cubic Fe7Al4Ge6 (Im-3m) / r²SCAN / magnetization: 0.49 T / degree of spin polarisation at the Fermi energy: -72 %
MnV4S8 (F-43m) / r²SCAN / magnetization: 0.54 T
tetragonal CrNi6Sn (P4/mmm) / r²SCAN / magnetization: 0.27 T / degree of spin polarisation at the Fermi energy: 47 %
rhombohedral Fr2VI6 (R-3m) / r2SCAN+U+rVV10 / magnetization: 0.042 T / degree of spin polarisation at the Fermi energy: 55 %
VNiPt (Pmmm) / r²SCAN / magnetization: 0.067 T / degree of spin polarisation at the Fermi energy: -6 %
hexagonal Co5As2 (P63cm) / r²SCAN / magnetization: 0.79 T / degree of spin polarisation at the Fermi energy: -44 %
tetragonal ScIr2Ga2 (P4/mbm) / r²SCAN / magnetization: 0.041 T / degree of spin polarisation at the Fermi energy: 16 %
monoclinic Li2VOF4 (Cc) / r2SCAN+U / magnetization: 0.13 T
Sr3Fe2PtO9 (P-3m1) / r2SCAN+U / magnetization: 0.64 T / degree of spin polarisation at the Fermi energy: -67 %
Na3Ce3ThS8 (R-3m) / r2SCAN+rVV10 / magnetization: 0.030 T
monoclinic Cu3Fe(PO4)4 (Pm) / r2SCAN+U / magnetization: 0.21 T / degree of spin polarisation at the Fermi energy: -15 %
monoclinic MnAsS4 (C2/m) / r2SCAN+rVV10 / magnetization: 0.23 T / degree of spin polarisation at the Fermi energy: -11 %
tetragonal FePd2Pt5 (I4/mmm) / r²SCAN / magnetization: 0.58 T / degree of spin polarisation at the Fermi energy: 8 %
monoclinic PaTcO5 (C2/c) / r²SCAN / magnetization: 0.24 T / degree of spin polarisation at the Fermi energy: 100 %
tetragonal BaNi6P2 (P4/mmm) / r²SCAN / magnetization: 0.16 T / degree of spin polarisation at the Fermi energy: -30 %
Gd7Pt3 (P63mc) / r²SCAN / magnetization: 2.32 T / degree of spin polarisation at the Fermi energy: -5 %
CsZn2PuBr8 (R-3) / r2SCAN+U / magnetization: 0.14 T
AlNpF6 (Fm-3m) / r²SCAN / magnetization: 0.33 T
triclinic Ag5Br5Cl2 (P-1) / r2SCAN+rVV10 / magnetization: 0.039 T / degree of spin polarisation at the Fermi energy: -1 %
LaCo5Zn7 (Imm2) / r²SCAN / magnetization: 0.45 T / degree of spin polarisation at the Fermi energy: 9 %
triclinic Ba3Mo2O2(PO4)4 (P-1) / r2SCAN+U / magnetization: 0.059 T
orthorhombic TiWCo6 (Cmmm) / r²SCAN / magnetization: 0.47 T / degree of spin polarisation at the Fermi energy: -90 %
monoclinic Ag2PbAuCl8 (P2/m) / r2SCAN+rVV10 / magnetization: 0.040 T / degree of spin polarisation at the Fermi energy: -45 %
monoclinic MnGaTeO6 (C2/c) / r2SCAN+U / magnetization: 0.49 T